Simulation summary

compound  space group  case  functional  result
CuSeO4  P21/m, No. 11  -  r²SCAN  average net Bader charge per Cu atom 1.33 e; average net Bader charge per Se atom 2.96 e; average net Bader charge per O atom -1.07 e
RbTcHCl6  P1, No. 1  -  r2SCAN+rVV10  hull distance 40 meV atom⁻¹; cohesion energy 3.23 eV per atom; density 3.08 g cm⁻³
LaTcO4Cl  C2/m  -  r²SCAN  average electron effective mass 3.40 m0
monoclinic Ba2TiO4  -  at 300 K  r²SCAN  lattice thermal conductivity 1.3 W/mK; κ_lat without phonon-isotope scattering 1.3 W/mK; lattice thermal conductivity including grain-boundary scattering (100 nm grains) 1.1 W/mK; lattice thermal diffusivity (D_lat) 0.65 mm²/s; C_V 1.92 MJ/(m³ K); mode-heat-capacity-weighted average anharmonic linewidth as a percentage of frequency 4.9